First-principles data

CdCsN₃O₆ (space group R3, No. 146) / MACE-MPA-0 (machine-learned potential) / unit cell volume (hexagonal axes, 33 atoms) 517.1 Å³
CdAuZr₂ (space group P4mm, No. 99) / TM / volume of the conventional unit cell (4 atoms) 81.56 Å³ / volume per atom 20.39 Å³
BaSe₃ (space group Pc, No. 7) / hybrid DFT (HSE06) (remark: doubtful: it relaxed to a cell whose proportions differ from the given one's by over 8%) / conventional cell volume (Z = 2) 262.6 Å³
CdPt₅ (space group Cmmm, No. 65) / DFT-PBEsol / volume of the conventional unit cell (12 atoms) 186.1 Å³ / volume per atom 15.51 Å³